Ti3Pt3Ge2C (I-4m2) was studied in DFT (r2SCAN), where its conventional cell volume (18 atoms) equals 296.2 Å³ and its volume per atom equals 16.45 Å³. Within r2SCAN+rVV10, Sb2O3 (C2/m) is found to have a conventional cell volume of 346.2 Å³, a number of formula units Z of 4 and a volume per atom of 17.31 Å³.